Simulation summary

With DFT (PBE), we obtain for ZnMgAl<sub>4</sub>O<sub>8</sub> (F-43m) a conventional cell volume of 545.7 Å³ and a number of formula units Z of 4.
Calculations on ThIr2 (Fd-3m) with AM05 yield a conventional cell volume (24 atoms) of 439.8 Å³ and a volume per atom of 18.32 Å³.
Calculations on Ba2As (Fm-3m) with HSE06 hybrid DFT yield a conventional cell volume of 479.1 Å³, a number of atoms in the cell of 12 and a volume per atom of 39.93 Å³.
Calculations on Ga<sub>2</sub>As<sub>2</sub>H<sub>2</sub>ICl (P3m1) with HSE06+D3 yield a conventional cell volume (8 atoms) of 177.7 Å³.
With r2SCAN+U+rVV10, we obtain for NbMnI<sub>6</sub> (R3) a conventional cell volume (hexagonal axes) of 881.8 Å³ and a number of atoms in the cell of 24.
With MACE-MPA-0 (machine-learned potential), we obtain for VAlFe2 (F222) a conventional cell volume of 193.5 Å³ and a number of formula units Z of 4.
With r2SCAN+rVV10, we obtain for Ag4Se (P4/nmm) a conventional cell volume of 1474 Å³ and a number of formula units Z of 16.
Calculations on VO<sub>2</sub>(R) with MACE-MPA-0 (machine-learned potential) yield a conventional cell volume of 62.04 Å³ and a number of atoms in the cell of 6.